With r2SCAN, we obtain for IrCoY2B2N2 [P-4m2] an unscreened intraband plasma energy of 3.05 eV, a minimum unscreened plasma energy over polarizations of 2.80 eV, a first (lowest) plasmon energy of 15.52 eV, a solar-weighted absorptance of an optically thick sample of 54 %, a VLT (10 nm film) of 43 % and a width of the hyperbolic region of 0.00 eV. With r2SCAN, we obtain for Al5Ir6Zr [Cmmm] an unscreened intraband plasma energy of 4.66 eV, a minimum unscreened plasma energy over polarizations of 3.35 eV, a first (lowest) plasmon energy of 20.85 eV, a solar-weighted absorptance of an optically thick sample of 47 %, a VLT (10 nm film) of 34 % and a width of the hyperbolic region of 0.00 eV. With r2SCAN, we obtain for ZnPd14Hf [P4/mmm] an unscreened intraband plasma energy of 4.31 eV, a minimum unscreened plasma energy over polarizations of 3.89 eV, a quasi-static Q_LSPR (−ε_1/ε_2) at 633 nm of 0.50, a solar-weighted absorptance of an optically thick sample of 33 %, a VLT (10 nm film) of 23 % and a width of the hyperbolic region of 0.00 eV. Calculations on PtAu2Zn7 [P3m1] with r2SCAN yield an unscreened intraband plasma energy of 7.23 eV, a minimum unscreened plasma energy over polarizations of 6.46 eV, a first (lowest) plasmon energy of 11.35 eV, a quasi-static Q_LSPR (−ε_1/ε_2) at 633 nm of 2.7, a solar-weighted absorptance of an optically thick sample of 18 % and a VLT (10 nm film) of 37 %. With r2SCAN, we obtain for AuAg3La [I4mm] an unscreened intraband plasma energy of 4.37 eV, a minimum unscreened plasma energy over polarizations of 4.12 eV, a first (lowest) plasmon energy of 8.04 eV, a quasi-static Q_LSPR (−ε_1/ε_2) at 633 nm of 0.76, a solar-weighted absorptance of an optically thick sample of 33 % and a VLT (10 nm film) of 40 %. Calculations on Al3ZnMg [P2_1/m] with r2SCAN yield an unscreened intraband plasma energy of 7.18 eV, a minimum unscreened plasma energy over polarizations of 6.69 eV, a first (lowest) plasmon energy of 14.08 eV, a quasi-static Q_LSPR (−ε_1/ε_2) at 633 nm of 1.6, a solar-weighted absorptance of an optically thick sample of 15 % and a VLT (10 nm film) of 11 %. With r2SCAN, we obtain for Zn2Ir3Y [P6/mmm] an unscreened intraband plasma energy of 4.60 eV, a minimum unscreened plasma energy over polarizations of 3.77 eV, a first (lowest) plasmon energy of 14.14 eV, a quasi-static Q_LSPR (−ε_1/ε_2) at 633 nm of 0.62, a solar-weighted absorptance of an optically thick sample of 34 % and a VLT (10 nm film) of 25 %. With r2SCAN, we obtain for Au5Pd3 [Cmmm] an unscreened intraband plasma energy of 6.53 eV, a minimum unscreened plasma energy over polarizations of 6.42 eV, a first (lowest) plasmon energy of 23.43 eV, a quasi-static Q_LSPR (−ε_1/ε_2) at 633 nm of 0.40, a solar-weighted absorptance of an optically thick sample of 35 % and a VLT (10 nm film) of 30 %. Calculations on Mn6Si2B [P-62m] with r2SCAN yield an unscreened intraband plasma energy of 3.93 eV, a minimum unscreened plasma energy over polarizations of 3.06 eV, a first (lowest) plasmon energy of 20.19 eV, a solar-weighted absorptance of an optically thick sample of 45 %, a VLT (10 nm film) of 26 % and a width of the hyperbolic region of 0.00 eV. With r2SCAN, we obtain for Ga4AuLa5 [P4/mmm] an unscreened intraband plasma energy of 3.07 eV, a minimum unscreened plasma energy over polarizations of 2.32 eV, a first (lowest) plasmon energy of 12.31 eV, a quasi-static Q_LSPR (−ε_1/ε_2) at 633 nm of 0.29, a solar-weighted absorptance of an optically thick sample of 37 % and a VLT (10 nm film) of 21 %. Calculations on Nb4NiP [P4/mcc] with r2SCAN yield an unscreened intraband plasma energy of 2.94 eV, a minimum unscreened plasma energy over polarizations of 2.60 eV, a first (lowest) plasmon energy of 20.07 eV, a solar-weighted absorptance of an optically thick sample of 38 %, a VLT (10 nm film) of 14 % and a width of the hyperbolic region of 0.00 eV. Calculations on Ag2Ca3 [Immm] with r2SCAN yield an unscreened intraband plasma energy of 4.76 eV, a minimum unscreened plasma energy over polarizations of 3.45 eV, a first (lowest) plasmon energy of 4.06 eV, an optical transparency window width ΔE above the plasmon of 0.00 eV, a quasi-static Q_LSPR (−ε_1/ε_2) at 633 nm of 1.8 and a solar-weighted absorptance of an optically thick sample of 25 %. With r2SCAN, we obtain for C15 Al2Yb an unscreened intraband plasma energy of 4.35 eV, a first (lowest) plasmon energy of 14.24 eV, a quasi-static Q_LSPR (−ε_1/ε_2) at 633 nm of 0.07, a solar-weighted absorptance of an optically thick sample of 35 %, a VLT (10 nm film) of 20 % and a mean ε2 over 800–2500 nm (interband only, no Drude term) of 52. With r2SCAN, we obtain for Ag2Mg3Y2 [C2/m] an unscreened intraband plasma energy of 4.53 eV, a minimum unscreened plasma energy over polarizations of 4.05 eV, a first (lowest) plasmon energy of 10.94 eV, a quasi-static Q_LSPR (−ε_1/ε_2) at 633 nm of 0.85, a solar-weighted absorptance of an optically thick sample of 30 % and a VLT (10 nm film) of 37 %. With r2SCAN, we obtain for AgYP2 [P4/nmm] an unscreened intraband plasma energy of 4.94 eV, a minimum unscreened plasma energy over polarizations of 1.03 eV, a first (lowest) plasmon energy of 16.64 eV, a solar-weighted absorptance of an optically thick sample of 48 %, a VLT (10 nm film) of 36 % and a width of the hyperbolic region of 1.06 eV. With r2SCAN, we obtain for CuRu5Nb6 [Immm] an unscreened intraband plasma energy of 4.32 eV, a minimum unscreened plasma energy over polarizations of 4.04 eV, a first (lowest) plasmon energy of 13.12 eV, a solar-weighted absorptance of an optically thick sample of 35 %, a VLT (10 nm film) of 14 % and a width of the hyperbolic region of 0.00 eV. With r2SCAN, we obtain for In3Rh5 [Cmmm] an unscreened intraband plasma energy of 3.48 eV, a minimum unscreened plasma energy over polarizations of 3.34 eV, a quasi-static Q_LSPR (−ε_1/ε_2) at 633 nm of 0.31, a solar-weighted absorptance of an optically thick sample of 38 %, a VLT (10 nm film) of 25 % and a width of the hyperbolic region of 0.00 eV. Calculations on Y3IrC4 [C2/m] with r2SCAN yield an unscreened intraband plasma energy of 2.92 eV, a minimum unscreened plasma energy over polarizations of 2.01 eV, a first (lowest) plasmon energy of 14.82 eV, a quasi-static Q_LSPR (−ε_1/ε_2) at 633 nm of 0.13, a solar-weighted absorptance of an optically thick sample of 50 % and a VLT (10 nm film) of 37 %. With r2SCAN, we obtain for Al8Zn2Ni3 [Cmmm] an unscreened intraband plasma energy of 5.62 eV, a minimum unscreened plasma energy over polarizations of 5.23 eV, a first (lowest) plasmon energy of 16.20 eV, a solar-weighted absorptance of an optically thick sample of 37 %, a VLT (10 nm film) of 21 % and a width of the hyperbolic region of 0.00 eV. Calculations on Ag3PdCa4 [Pmm2] with r2SCAN yield an unscreened intraband plasma energy of 4.34 eV, a minimum unscreened plasma energy over polarizations of 3.59 eV, a first (lowest) plasmon energy of 8.49 eV, a quasi-static Q_LSPR (−ε_1/ε_2) at 633 nm of 0.95, a solar-weighted absorptance of an optically thick sample of 33 % and a VLT (10 nm film) of 42 %. Calculations on CoNb4P [P4/mcc] with r2SCAN yield an unscreened intraband plasma energy of 2.45 eV, a minimum unscreened plasma energy over polarizations of 2.29 eV, a first (lowest) plasmon energy of 20.38 eV, a solar-weighted absorptance of an optically thick sample of 39 %, a VLT (10 nm film) of 12 % and a width of the hyperbolic region of 0.00 eV. With r2SCAN, we obtain for Ag4Ca3 [R-3] an unscreened intraband plasma energy of 3.74 eV, a first (lowest) plasmon energy of 4.21 eV, an optical transparency window width ΔE above the plasmon of 0.00 eV, a quasi-static Q_LSPR (−ε_1/ε_2) at 633 nm of 1.4, a solar-weighted absorptance of an optically thick sample of 25 % and a VLT (10 nm film) of 44 %. Calculations on AlPd2Ca2 [Immm] with r2SCAN yield an unscreened intraband plasma energy of 4.52 eV, a minimum unscreened plasma energy over polarizations of 2.74 eV, a first (lowest) plasmon energy of 8.67 eV, a quasi-static Q_LSPR (−ε_1/ε_2) at 633 nm of 0.79, a solar-weighted absorptance of an optically thick sample of 34 % and a VLT (10 nm film) of 45 %. With r2SCAN, we obtain for Fe2CoGaN [P4/mmm] an unscreened intraband plasma energy of 3.32 eV, a minimum unscreened plasma energy over polarizations of 2.79 eV, a first (lowest) plasmon energy of 16.52 eV, a solar-weighted absorptance of an optically thick sample of 48 %, a VLT (10 nm film) of 29 % and a width of the hyperbolic region of 0.00 eV. With r2SCAN, we obtain for HoRhGe2 [Immm] an unscreened intraband plasma energy of 3.31 eV, a minimum unscreened plasma energy over polarizations of 1.97 eV, a first (lowest) plasmon energy of 17.15 eV, a solar-weighted absorptance of an optically thick sample of 49 %, a VLT (10 nm film) of 27 % and a width of the hyperbolic region of 0.00 eV. With r2SCAN, we obtain for FeMgLa2C [P4/mmm] an unscreened intraband plasma energy of 2.22 eV, a minimum unscreened plasma energy over polarizations of 1.87 eV, a first (lowest) plasmon energy of 12.51 eV, a quasi-static Q_LSPR (−ε_1/ε_2) at 633 nm of 0.10, a solar-weighted absorptance of an optically thick sample of 44 % and a VLT (10 nm film) of 27 %. Calculations on Pt2ScGe [Cmcm] with r2SCAN yield an unscreened intraband plasma energy of 3.84 eV, a minimum unscreened plasma energy over polarizations of 2.42 eV, a first (lowest) plasmon energy of 13.90 eV, a solar-weighted absorptance of an optically thick sample of 50 %, a VLT (10 nm film) of 21 % and a width of the hyperbolic region of 0.34 eV. With r2SCAN, we obtain for ZnCa2Ge3 [P6_3/mmc] an unscreened intraband plasma energy of 1.55 eV, a minimum unscreened plasma energy over polarizations of 0.98 eV, a first (lowest) plasmon energy of 14.19 eV, a solar-weighted absorptance of an optically thick sample of 52 %, a VLT (10 nm film) of 18 % and a width of the hyperbolic region of 0.00 eV. With r2SCAN, we obtain for Au8Ba3 [Immm] an unscreened intraband plasma energy of 3.34 eV, a minimum unscreened plasma energy over polarizations of 2.45 eV, a first (lowest) plasmon energy of 7.17 eV, a quasi-static Q_LSPR (−ε_1/ε_2) at 633 nm of 0.37, a solar-weighted absorptance of an optically thick sample of 48 % and a VLT (10 nm film) of 44 %. With r2SCAN, we obtain for Au4PdCa5 [P4/mmm] an unscreened intraband plasma energy of 6.09 eV, a minimum unscreened plasma energy over polarizations of 5.89 eV, a first (lowest) plasmon energy of 10.70 eV, a quasi-static Q_LSPR (−ε_1/ε_2) at 633 nm of 0.84, a solar-weighted absorptance of an optically thick sample of 31 % and a VLT (10 nm film) of 48 %. Calculations on Al12Zn3Pd [P4/mmm] with r2SCAN yield an unscreened intraband plasma energy of 8.80 eV, a minimum unscreened plasma energy over polarizations of 7.55 eV, a first (lowest) plasmon energy of 15.88 eV, a quasi-static Q_LSPR (−ε_1/ε_2) at 633 nm of 0.98, a solar-weighted absorptance of an optically thick sample of 13 % and a VLT (10 nm film) of 9 %. Calculations on In2Rh6C [Fm-3m] with r2SCAN yield an unscreened intraband plasma energy of 4.44 eV, a first (lowest) plasmon energy of 21.70 eV, a quasi-static Q_LSPR (−ε_1/ε_2) at 633 nm of 0.24, a solar-weighted absorptance of an optically thick sample of 36 %, a VLT (10 nm film) of 19 % and a mean ε2 over 800–2500 nm (interband only, no Drude term) of 42.